| Crystal | Symmetry | Theory | Result |
|---|---|---|---|
| SnPbHg6Se6Te2 | Pm, #6 | PBEsol | volume of the conventional unit cell (Z = 1) 399.1 Å³; volume per atom 24.95 Å³ |
| NbMo | Imma, #74 | r2SCAN+rVV10 | volume of the conventional unit cell 132.0 Å³; number of formula units Z 4 |
| MgCd2S2Te | P3m1, #156 | PBEsol | volume of the conventional unit cell (6 atoms) 162.2 Å³ |
| Mo4Ag | P-1 | PBEsol | volume of the conventional unit cell (Z = 1) 78.16 Å³ |
| Ti3Ir2NiAl3 | P-62m | LDA | volume of the conventional unit cell (Z = 1) 128.0 Å³ |
| WReB | Fmmm | r2SCAN | volume of the conventional unit cell 285.1 Å³; number of formula units Z 8 |
| KLaTi2O6 | Amm2, #38 | PET-MAD-S 1.6 (machine-learned potential) | volume of the conventional unit cell 238.2 Å³; number of atoms in the cell 20 |
| HgS (mercury sulfide) | P3121, #152 | PBEsol | volume of the conventional unit cell 123.1 Å³; number of atoms in the cell 6; volume per atom 20.51 Å³ |
| KNO2 | Cm | MACE-MPA-0 (machine-learned potential) | volume of the conventional unit cell (Z = 2) 157.1 Å³; volume per atom 19.64 Å³ |
| V (vanadium) | Im-3m, #229 | HSE06 | volume of the conventional unit cell (2 atoms) 25.99 Å³ |
| CsCeMnSe3 | Cmcm, #63 | r2SCAN+rVV10 | volume of the conventional unit cell 773.8 Å³; number of atoms in the cell 24; volume per atom 32.24 Å³ |
| Ba3VTe4Br | I4/mcm, #140 | PBE | volume of the conventional unit cell (36 atoms) 1320 Å³ |
| RbNaNb2O6 | Pm, #6 | r2SCAN | volume of the conventional unit cell 130.8 Å³; number of formula units Z 1 |
| ordered CdS0.625Se0.375 | Pm, #6 | Stillinger-Weber (force field) | volume of the conventional unit cell (16 atoms) 414.0 Å³; volume per atom 25.87 Å³ |
| YScAl2N4 | P2/m | PET-MAD-S 1.6 (machine-learned potential) | volume of the conventional unit cell 84.72 Å³; number of atoms in the cell 8; volume per atom 10.59 Å³ |
| Al2GaAs3 | R3, #146 | PBEsol | volume of the conventional unit cell (hexagonal axes) 820.2 Å³; number of atoms in the cell 36 |
| Co3PtSi4 | R3, #146 | PBE | volume of the conventional unit cell (hexagonal axes, 24 atoms) 283.5 Å³ |
| CmBr2Cl6 | P-1 | r2SCAN+rVV10 | volume of the conventional unit cell (18 atoms) 541.1 Å³ |
| TaNbGeSe | P1 | PBE | volume of the conventional unit cell (8 atoms) 142.2 Å³ |
| CuIn6Sb2 | P-6, #174 | PBEsol | volume of the conventional unit cell 223.0 Å³; number of atoms in the cell 9 |
| SrHTe | R3m, #160 | r2SCAN+rVV10 | volume of the conventional unit cell (hexagonal axes, 18 atoms) 456.3 Å³ |
| CaY7SbSi3O20 | P1, #1 | r2SCAN | volume of the conventional unit cell (32 atoms) 438.7 Å³; volume per atom 13.71 Å³ |
| Ti2VWC4 | I4/mmm, #139 | r2SCAN | volume of the conventional unit cell (Z = 2) 157.3 Å³ |
| B1 lanthanum monoselenide | - | r2SCAN | volume of the conventional unit cell 227.8 Å³; number of atoms in the cell 8 |